First-principles data

Compound; Symmetry; Case; Theory; Remark; Defect formation energy [eV]
Ga₃Ta₅; I4/mcm; neutral missing gallium atom, lattice site 4a (0 0 0.25), μ_Ga at the Ga-rich limit; r2SCAN; -; 3.0
CrGe₂F₆; P-1; neutral missing chromium atom, vs. pure elements, 36 atoms/cell; rVV10; -; -0.8
Ir₆WTa; P-6m2; neutral missing iridium atom (site 1 of 2), vs. pure elements, 24 atoms/cell; SevenNet-l3i5 (machine-learned potential); -; 2.1
Al₂Ga₅P₇; Cm; neutral antisite phosphorus on the aluminum sublattice (site 1 of 2), vs. pure elements, 42 atoms/cell; LDA; doubtful: it includes the strain energy of another functional's geometry; 3.1
Ti₂ScBa₃O₉; P-3m1; neutral nitrogen interstitial, vs. pure elements, 30 atoms/cell; LDA; doubtful: it includes the strain energy of another functional's geometry; 1.0
Ca4Mg; I4/m; neutral Ca vacancy, 25-atom cell, Ca-rich; r2SCAN; -; 1.1
RbFrSb₃; Fmmm; neutral antisite rubidium on the francium sublattice, vs. pure elements, 30 atoms/cell; vdW-DF-cx; doubtful: it includes the strain energy of another functional's geometry; 0.1
In₅IrY₃; P-62m; neutral missing indium atom, under indium-rich conditions; r2SCAN; -; 1.8